Computed values

cubic indium suboxide [Pn-3m] by vdW-DF-cx -> cell volume V (Z = 2) 134.9 Å³
ScInO3 [C2/m] by DFT-r2SCAN -> unit cell volume 252.6 Å³, number of formula units Z 4
cubic NbIrPb [F-43m] by MACE-MPA-0 (machine-learned potential) -> unit-cell volume (Z = 4) 256.1 Å³, volume per atom 21.35 Å³
hexagonal Co6AlGaSi4 [No. 191] by DFT-HSE06 (remark: doubtful) -> conventional cell volume 152.6 Å³, number of atoms in the cell 12
Ni2Sn3 [P-3m1] by DFT-r2SCAN -> volume of the conventional unit cell (5 atoms) 94.60 Å³
orthorhombic AgCu [Amm2] by DFT-r2SCAN -> unit cell volume (12 atoms) 198.3 Å³
cubic MnHfF$_6$ [Fm-3m] by r2SCAN+U+rVV10 -> unit-cell volume (32 atoms) 551.7 Å³
orthorhombic HfNb$_3$N$_4$ [Imm2] by PET-OMat-S (machine-learned potential) -> conventional cell volume (Z = 2) 177.6 Å³
monoclinic Ca$_5$GeP$_2$ [C2/c] by DFT-r2SCAN -> unit-cell volume (Z = 4) 849.9 Å³, volume per atom 26.56 Å³
orthorhombic Ga$_2$TeSe [Pnma] by r2SCAN+D3(BJ) -> unit-cell volume (16 atoms) 446.2 Å³, volume per atom 27.89 Å³
AgTe [Pmmn] by r2SCAN+D4 -> cell volume (4 atoms) 103.3 Å³
trigonal HfPtS$_4$ [P-3m1] by rev-vdW-DF2 -> unit cell volume 242.1 Å³, number of atoms in the cell 12
trigonal SrAl$_2$H$_2$ [P-3m1] by DFT-r2SCAN -> volume of the conventional unit cell 84.40 Å³, number of atoms in the cell 5
monoclinic Nb$_3$VC$_2$N$_2$ [Cm] by DFT-PBEsol -> unit cell volume (Z = 2) 167.0 Å³
tetragonal MnPtPdNi$_5$ [P4/mmm] by MACE-MPA-0 (machine-learned potential) -> cell volume V (Z = 1) 99.48 Å³
rhombohedral zinc zirconate [R3c] by DFT-PBEsol -> volume of the conventional unit cell (hexagonal axes) 347.3 Å³, number of formula units Z 6
tetragonal RuRh$_5$Pd$_2$ [I4/mmm] by DFT-r2SCAN -> unit cell volume 223.8 Å³, number of formula units Z 2
rhombohedral BaCaTe$_2$ [R-3m] by DFT-r2SCAN -> volume of the conventional unit cell (hexagonal axes) 456.4 Å³, number of formula units Z 3
tetragonal tin [P4$_3$2$_1$2] by DFT-PBE -> unit-cell volume (12 atoms) 380.2 Å³
monoclinic Ge$_3$Si [C2/m] by DFT-PBEsol -> unit cell volume 354.5 Å³, number of formula units Z 4
rocksalt-derived Mg$_2$NbN$_3$ [C2/m] by DFT-PBEsol -> unit cell volume (24 atoms) 247.7 Å³
Zn2GeSiAs4 [I-4] by DFT (LDA) -> unit-cell volume 341.0 Å³, number of formula units Z 2
cubic Sr$_2$PdAg [Fm-3m] by DFT-PBEsol -> unit cell volume 419.1 Å³, number of atoms in the cell 16
NiAs-type magnesium telluride [P6$_3$/mmc] by PET-OMAD-S (machine-learned potential) -> volume of the unit cell 102.8 Å³, number of formula units Z 2, volume per atom 25.70 Å³
L21 TiCo$_2$Al by DFT-HSE06 (remark: doubtful) -> unit cell volume 198.3 Å³, number of formula units Z 4
hexagonal Ti$_2$ZrMoN$_4$ [P-6m2] by DFT-r2SCAN -> cell volume (Z = 1) 83.56 Å³
monoclinic Fe$_5$B$_2$ [C2/c] by DFT-r2SCAN -> unit cell volume 273.6 Å³, number of formula units Z 4
wurtzite CoO [P63mc] by DFT-r2SCAN -> cell volume 46.08 Å³, number of atoms in the cell 4
tetragonal Sr$_4$Fe$_3$WO$_{12}$ [P4/mmm] by r2SCAN+U -> unit-cell volume 242.2 Å³, number of atoms in the cell 20
monoclinic Sr$_2$ZnBr$_6$ [P2$_1$/c] by r2SCAN+rVV10 -> cell volume V (18 atoms) 519.5 Å³
Cs2AgSbCl6 double perovskite [Fm-3m] by DFT-PBEsol -> unit cell volume 1180 Å³, number of atoms in the cell 40
trigonal titanium dioxide [P3$_2$21] by DFT-PBEsol -> unit cell volume (9 atoms) 177.3 Å³